Computed values

Formula  Symmetry  Functional  Energy above hull [meV/atom]  Cohesive energy [eV/atom]  States at Fermi level [per eV per atom]  Unenhanced Sommerfeld coefficient [mJ/(mol K²)]  Density [g/cm³]
Ba$_2$Ca$_2$Ga$_3$  C2/m  DFT (r2SCAN)  103  2.75  0.68  11.13  3.94